First-principles data

Ni₃TaMg₂Sb₃ (Cc) by DFT-r2SCAN → mean Bader charge (Mg) 1.62 e, mean Bader charge (Ta) 1.30 e, mean Bader charge (Ni) -0.89 e, mean Bader charge (Sb) -0.62 e
α-Ta₅Si₃ by DFT-r2SCAN (remark: metallic, and in good metals electrons carry most of the heat) → electronic thermal conductivity by Wiedemann Franz at 300 K 9.9 W/(m K), bulk over shear modulus 1.81, longitudinal sound speed 5.48 km/s, transverse sound speed 3.10 km/s, mean sound speed 3.44 km/s, Debye temperature 409 K, minimum lattice thermal conductivity 1.0 W/(m K)
Y6Hg2AlIn3 (I4mm) by DFT-PBEsol (remark: without LO-TO splitting) → highest zone-center phonon 229 cm⁻¹
ZnFeO₅P (Cc) by DFT-HSE06 → sizes of the largest moments within atomic spheres (Fe) 3.97 μB
CuAu-ordered Ga₀.₅Al₀.₅N (P4̄m2), (100)-oriented surface, GaN termination above AlN, from the bulk band edges by DFT-r2SCAN → surface electron affinity 3.0 eV
Ga₂Au₃Ag₂ (C2/m) by DFT-r2SCAN → absorption of a small sphere in water (400 to 700 nm) 16 μm²/μm³, absorption of a small sphere in water (700 to 1350 nm) 2.9 μm²/μm³
MgZnC (P4/nmm), 3 + 3 superlattice by DFT-HSE06 → onset of strong absorption (10 per μm) 2.764 eV, reflectance at 589 nm 26.80 %, refractive index at 589 nm 3.123, extinction coefficient at 589 nm 0.254, refractive index at 193 nm 2.651, extinction coefficient at 193 nm 2.276
InSbTe2 (R-3m), (10-10) surface, 7.7 Å film by DFT-PBEsol → surface ionization energy 4.5 eV
TiVGe (I4/mmm) by DFT-r2SCAN (remark: without LO-TO splitting) → highest zone-center phonon 322 cm⁻¹
Fe₈Ba₆S₁₅ (I4/m) by DFT-r2SCAN → formation energy -1.4 eV per atom
ordered Ta₀.₂₅Nb₀.₇₅C (I4/mmm) by DFT-PBEsol → density of states within about 0.4 eV of the Fermi level 0.349 states/eV per atom, highest zone-centre vibration of the computed cell 615.4 cm⁻¹
Sn₂Ni₂La (I4/mmm) by DFT-r2SCAN → resistivity times mean free path along worst axis 13.4 ×10⁻¹⁶ Ω m²
Ga₂Te₅ (Cc), n-type carriers by r2SCAN + SOC (remark: The undoped crystal's own electrons and holes change the coefficient by 10 μV/K or more up to 10¹⁹ per cm³ at 900 K, and the second set's often at heavier doping and lower temperature too. Those values hang on the gap, and on giving electrons and holes the same relaxation time. r2SCAN usually makes a gap too narrow. HSE06 gives these bands a gap of 1.11 eV) → Seebeck coefficient at 600 K (doping 1e+18 per cm³) -615 μV/K, Seebeck coefficient at 600 K (doping 1e+19 per cm³) -418 μV/K, Seebeck coefficient at 600 K (doping 1e+20 per cm³) -222 μV/K, Seebeck coefficient at 600 K (doping 1e+21 per cm³) -43 μV/K
Ca3PtAg2 (Cmmm) by DFT-r2SCAN → colour CIELAB (L*) 84, colour CIELAB (a*) 1, colour CIELAB (b*) 12, colour CIELAB (C*) 12
KGaBiH (P3m1) by r2SCAN+rVV10 → field gradient Vzz (H) 0.74 ×10²¹ V/m², field gradient's asymmetry (H) 0.00, quadrupole coupling size (H) 0.051 MHz, highest NQR line (H) 0.038 MHz
CuNiIr (I4mm) by DFT-r2SCAN (remark: without LO-TO splitting) → highest zone-center phonon 264 cm⁻¹
Zn₃AuLa₄ (P4/mmm) by DFT-r2SCAN → bulk modulus 54 GPa
AgAuC₄N₄ (P2/c) by r2SCAN + SOC → valence spin splitting 0.00 meV, valence spin splitting coefficient α 0.00 eV Å, conduction spin splitting 0.00 meV, conduction spin splitting coefficient α 0.00 eV Å
Pt₆CrSb (P4/mmm) by DFT-r2SCAN → elastic constant (C11) 286 GPa, elastic constant (C12) 201 GPa, elastic constant (C13) 186 GPa, elastic constant (C33) 263 GPa, elastic constant (C44) 52.1 GPa, elastic constant (C66) 84.0 GPa
In₂CeRbBr₆ (R3) by r2SCAN+U → energy above hull 48 meV/atom, density 3.77 g/cm³
BaAgSi (P63/mmc), (11-20) surface, 6.6 Å film by HISS → work function 3.0 eV
K₂SnO₆H₆ (R3̄) by DFT-r2SCAN → mean phonon frequency (K) 126 cm-1, mean phonon frequency (Sn) 195 cm-1, mean phonon frequency (O) 388 cm-1, mean phonon frequency (H) 1694 cm-1
AgCu₂Y₃ (P4/mmm) by DFT-r2SCAN → formation energy -0.3 eV per atom
Co₃Y₇ (P2₁) by DFT-r2SCAN → nearest neighbours (Y–Co) 2.68 Å
Cu₃Ni₂La₂ (C2/m) by DFT-r2SCAN → field gradient Vzz (La) 15.9 ×10²¹ V/m², field gradient's asymmetry (La) 0.47, quadrupole coupling size (La) 79.1 MHz, highest NQR line (La) 16.5 MHz, field gradient Vzz (Ni) 7.65 ×10²¹ V/m², field gradient's asymmetry (Ni) 0.03
Ba₃SiS₅ (Pnma), n-type carriers by r2SCAN + SOC → Seebeck coefficient at 900 K (doping 1e+18 per cm³) -721 μV/K, Seebeck coefficient at 900 K (doping 1e+19 per cm³) -523 μV/K, Seebeck coefficient at 900 K (doping 1e+20 per cm³) -327 μV/K, Seebeck coefficient at 900 K (doping 1e+21 per cm³) -140 μV/K
PtRb₂Te₂ (Immm), hole carriers by HSE06 + SOC → highest power factor over relaxation time (with a coefficient of at least 100 microvolt per K, 300 K) 11 ×10¹⁰ W/(m K² s)
Sn₃PtIr₂La₃ (P6̄2m) by DFT-r2SCAN (remark: metallic, and in good metals electrons carry most of the heat) → bulk over shear modulus 2.29, longitudinal sound speed 4.01 km/s, transverse sound speed 2.11 km/s, mean sound speed 2.35 km/s, Debye temperature 245 K, minimum lattice thermal conductivity 0.56 W/(m K)
GaPd₃Mg₂ (P3̄m1) by DFT-r2SCAN (remark: metallic, and in good metals electrons carry most of the heat) → bulk over shear modulus 4.00, longitudinal sound speed 4.54 km/s, transverse sound speed 1.96 km/s, mean sound speed 2.22 km/s, Debye temperature 267 K, minimum lattice thermal conductivity 0.77 W/(m K)
GaInSr (C2/m) by DFT-r2SCAN → plasma frequency 2.80 eV, rms Fermi velocity 5.80 ×10⁵ m/s, resistivity times mean free path 39.2 ×10⁻¹⁶ Ω m², lowest plasma frequency 2.26 eV, highest plasma frequency 3.29 eV, resistivity times mean free path along best axis 29.9 ×10⁻¹⁶ Ω m²
IrSr₃Ba (Cmcm) by r2SCAN+rVV10 → interband ε2 (3 eV) 4.5, interband ε2 (5 eV) 2.4
ordered Zr₀.₂₅Ti₀.₇₅Se₃ (Cm), +1% uniaxial strain along [100] by rev-vdW-DF2 → density of states within about 0.4 eV of the Fermi level 0.231 states/eV per atom, energy relative to the unstrained cell 0.630 meV/atom, uniaxial stress, positive in tension 0.945 GPa